DFT results

Compound; Space group; Case; Method; Remark; Result
Hf6PtAl2; P-62m; at 8 GPa; DFT (r2SCAN); -; frequency of the lowest Γ-point optical mode (negative values denote imaginary frequencies) 88.91 1/cm
AcCsF4; P4/mmm, No. 123; -; SevenNet-l3i5 (machine-learned potential); -; frequency of the lowest Γ-point optical mode (negative values denote imaginary frequencies) 51.06 1/cm
NaLuRuH6; F-43m; +6.75% shear strain between [110] and [001]; DFT (r2SCAN); -; "frequency of the lowest Γ-point optical mode (negative values denote imaginary frequencies) 120.4 1/cm; orientationally averaged electronic relative permittivity εr,∞ 4.991; orientationally averaged refractive index in the long-wavelength limit 2.234"
RuRhInSn; F-43m; -; PET-OMat-S (machine-learned potential); -; frequency of the lowest Γ-point optical mode (negative values denote imaginary frequencies) 141.4 1/cm
MgCa4Se5; R-3m, No. 166; -; DFT (r2SCAN); -; "frequency of the lowest Γ-point optical mode (negative values denote imaginary frequencies) 58.79 1/cm; average κL at room temperature 5.751 W m-1 K-1; κL (⊥ c, 300 K) 5.423 W m-1 K-1; c-axis κ_lat at room temperature 6.407 W m-1 K-1; lattice thermal conductivity (κxx + κyy + κzz)/3 at room temperature with one isotope per element 6.050 W m-1 K-1"
HfZrAg2; P4mm; -; PET-OMAD-S (machine-learned potential); -; frequency of the lowest Γ-point optical mode (negative values denote imaginary frequencies) 116.8 1/cm
Pd2Mn; Immm, No. 71; -; MACE-MPA-0 (machine-learned potential); not the ground state; frequency of the lowest Γ-point optical mode (negative values denote imaginary frequencies) 109.2 1/cm
Li2TeIBr5; Cm; +2% uniaxial strain along [100], other dimensions held; r2SCAN+D3(BJ); -; frequency of the lowest Γ-point optical mode (negative values denote imaginary frequencies) 57.17 1/cm
Lu2OSeF2; R-3m, No. 166; -; DFT (r2SCAN); -; frequency of the lowest Γ-point optical mode (negative values denote imaginary frequencies) 53.80 1/cm
Zn2Pd8Sb; C2/m, No. 12; -; PET-OMat-S (machine-learned potential); -; frequency of the lowest Γ-point optical mode (negative values denote imaginary frequencies) 61.50 1/cm
SnCa6O8; Fm-3m, No. 225; -; PET-OMAD-S (machine-learned potential); -; "frequency of the lowest Γ-point optical mode (negative values denote imaginary frequencies) 124.7 1/cm; average κL at room temperature 6.921 W m-1 K-1; lattice thermal conductivity (κxx + κyy + κzz)/3 at room temperature with one isotope per element 6.997 W m-1 K-1"
ordered Mg1.5Zn0.5TiO4; R-3m, No. 166; -; rigid-ion Morse (force field); -; frequency of the lowest Γ-point optical mode (negative values denote imaginary frequencies) 165.4 1/cm
Be4CsAs3; P4/mmm, No. 123; -; DFT-PBEsol; -; frequency of the lowest Γ-point optical mode (negative values denote imaginary frequencies) 61.03 1/cm
Ti2FeIr2PdAl2; P-4m2; -1% biaxial strain in the (001) plane; DFT (r2SCAN); -; frequency of the lowest Γ-point optical mode (negative values denote imaginary frequencies) 110.9 1/cm
Sc4HfRu; P4/mmm; -; hybrid DFT (HSE06); -; frequency of the lowest Γ-point optical mode (negative values denote imaginary frequencies) 67.80 1/cm
HgMn3STe3; Amm2; on the lattice of HgZn3STe3; DFT-PBEsol; -; frequency of the lowest Γ-point optical mode (negative values denote imaginary frequencies) 17.25 1/cm
W3VCN; Imm2; -; DFT-PBEsol; -; frequency of the lowest Γ-point optical mode (negative values denote imaginary frequencies) 121.5 1/cm
NiRh2Co; I-4m2, No. 119; with the lattice vectors of CoRh2Pt; SevenNet-l3i5 (machine-learned potential); -; frequency of the lowest Γ-point optical mode (negative values denote imaginary frequencies) 99.61 1/cm
SnInCu2Pd2; I4mm, No. 107; -; PET-OMAD-S (machine-learned potential); -; frequency of the lowest Γ-point optical mode (negative values denote imaginary frequencies) 85.49 1/cm
ordered Mg0.25Hg0.125Zn0.625Se; P3m1, No. 156; [11-20] axis strained uniaxially by +3%; hybrid DFT (HSE06); -; frequency of the lowest Γ-point optical mode (negative values denote imaginary frequencies) 18.60 1/cm
GaIr; P63/mmc, No. 194; -; MACE-MPA-0 (machine-learned potential); -; frequency of the lowest Γ-point optical mode (negative values denote imaginary frequencies) 94.28 1/cm
Sb2O3; P21/c; -3.6% biaxial strain in the (010) plane; HSE06+D3(BJ); doubtful: it relaxed to a cell whose proportions differ from the given one's by over 8%; frequency of the lowest Γ-point optical mode (negative values denote imaginary frequencies) 17.96 1/cm
SnZnCdO4; Imma, No. 74; -; PET-OMat-S (machine-learned potential); -; "frequency of the lowest Γ-point optical mode (negative values denote imaginary frequencies) 57.76 1/cm; average κL at room temperature 5.584 W m-1 K-1; lattice thermal conductivity (κxx + κyy + κzz)/3 at room temperature with one isotope per element 5.671 W m-1 K-1"
ordered Rb0.5K0.5LiSe; P4mm, No. 99; -; GAM; -; frequency of the lowest Γ-point optical mode (negative values denote imaginary frequencies) 69.61 1/cm